Calculated properties

HSE06 gives LaAcCrS₄ (#107) a computed band gap of 1.0 eV.

r2SCAN+rVV10 predicts that protactinium pentafluoride (#85) has a computed band gap of 4.1 eV.

HSE06 predicts that PaO2F (R-3m) has a computed band gap of 4.5 eV.

G0W0 with spin-orbit coupling gives CaBiO₂Cl (#11) a computed band gap of 5.1 eV.

HSE06@PBE gives Al₂BAs₃ (#119) (in the Al₂BP₃ lattice) a computed band gap of 1.2 eV.

PBEsol gives IrRhCu₆ (#187) (under biaxial strain of +0.8% in the (0001) plane) a computed band gap of 0.0 eV.

Experiment gives Ag (Fm-3m) a band gap of 0 eV (a metal, no gap). PBE+D3(BJ) predicts that Ag (Im-3m) has a computed band gap of 0.0 eV.

In the lab, KBr (Fm-3m) shows a band gap of 7.4 eV. WC+SOC predicts that KBr (P63/mmc) has a computed band gap of 4.3 eV.